Simulation summary

v2-sregTM predicts that Pd₂Sn₃ [P6₃/mmc, No. 194] has a DOS near EF (about ±0.2 eV) of 0.327 states/eV per atom.
HISS predicts that Ba₂Pt₄Sn₃Bi [P4̄m2, No. 115] has a DOS near EF (about ±0.2 eV) of 0.421 states/eV per atom.
HSE gives CaCuSi3 [I4mm] a DOS near EF (about ±0.2 eV) of 0.174 states/eV per atom.
MS1 predicts that TaTiSe₄ [P2/m, No. 10] has a DOS near EF (about ±0.2 eV) of 0.403 states/eV per atom.
HSE predicts that TlFeSe₂ [C2/m, No. 12] (remark: not the ground state; doubtful: it relaxed to a cell whose proportions differ from the given one's by over 8%) has a DOS near EF (about ±0.2 eV) of 0.160 states/eV per atom.
TASK predicts that MoSe₃ [Imma, No. 74] has a DOS near EF (about ±0.2 eV) of 0.599 states/eV per atom.
GGA-PBEsol predicts that the (10-10) surface of MnCo [P-3m1] (8.5 Å film) (remark: doubtful) has a DOS near EF (about ±0.2 eV) of 1.393 states/eV per atom, a near-EF spin polarization of -3.47 % and a highest spin magnetic moment among all atomic sites of 1.968 μB.
r²SCAN predicts that Cu3S2Se [R3m] has a DOS near EF (about ±0.2 eV) of 0.781 states/eV per atom.